CdHg2ZnS4 (Cm) by r2SCAN (remark: without LO-TO splitting) → highest zone-center phonon frequency 312 cm⁻¹
K2SrMnV2O8 (P-3m1) by N12 → mean electron effective mass 1.90 electron masses
SmMnSb2 (P4/nmm) by r2SCAN (remark: 4f moments left out; the magnetic order is undecided) → largest atomic moment 4.14 μB, magnetisation 0.00 T, size of the spin polarisation at Fermi level 0.00 %, lead of parallel spins over the best other order -3 meV per magnetic atom
crystalline Nb3HfN4 in contact with a-HfO2 by r2SCAN (remark: a learned potential made the glass; this method failed its lab check) → effective work function 3.516 eV
BaCu2GeS3Se (P1) by r2SCAN → calculated band gap 1.04 eV
YPtIn5 (P4/mmm) by r2SCAN → electrons per atom (filled shells, Y 4d) 2.4, band centre from the Fermi level (filled shells, Y 4d) -2.62 eV, electrons per atom (filled shells, Pt 5d) 9.0, band centre from the Fermi level (filled shells, Pt 5d) -3.96 eV, electrons per atom (filled shells, In 5s) 1.1, band centre from the Fermi level (filled shells, In 5s) -6.02 eV
Rb6VCl8 (Fm-3m) by r2SCAN+U+rVV10 → mean electron effective mass 0.54 electron masses
Pd(111) on ZrO2(−111) (baddeleyite structure) by r2SCAN+rVV10 → spacing 1.61 Å
CdSbO2F (P21/m) by HSE06 → calculated band gap 3.25 eV
CaY5Au6 (Cmmm) by r2SCAN → permittivity at 633 nm (ε1) -4.3, permittivity at 633 nm (ε2) 5.5
a-Al2SiO5, Cr on the Si site, mean value for the sites sampled by HSE06 (remark: this method failed its lab check; a learned potential made the glass; HSE06 spreads holes too much in silica) → transition level above valence band (+1/0) 1.05 eV, transition level below conduction band (+1/0) 4.68 eV, transition level above valence band (0/-1) 2.78 eV, transition level below conduction band (0/-1) 2.96 eV, transition level above valence band (-1/-2) 4.84 eV, transition level below conduction band (-1/-2) 0.89 eV
Zr3Fe8Ge (R3m) by r2SCAN → magnetisation 1.08 T, spin polarisation at Fermi level -21 %
Sc2ZrCo9 (R-3m) by r2SCAN with spin–orbit coupling → orbital moments (spins along a, Zr) -0.020 μB
Cs2ScTe3O12 (R-3m) by r2SCAN → mean Bader basin volume (Cs) 35.0 Å³, mean Bader basin volume (Sc) 8.3 Å³, mean Bader basin volume (Te) 8.4 Å³, mean Bader basin volume (O) 14.5 Å³
amorphous indium-germanium-arsenic-selenium (10 at.% In, 23 at.% Ge, 35 at.% As and 32 at.% Se) by r2SCAN with HSE06's shift (remark: a learned potential made the glass; this method failed a lab check: Tauc gap, between like materials) → calculated Tauc gap 0.898 eV
GeC2O4 (C2/c) by LDA → hole mass (harmonic mean over directions) 1.617 m_e, shear modulus (Hill average) 9.78 GPa, Young's modulus (Hill average) 24.63 GPa, Poisson's ratio (Hill average) 0.259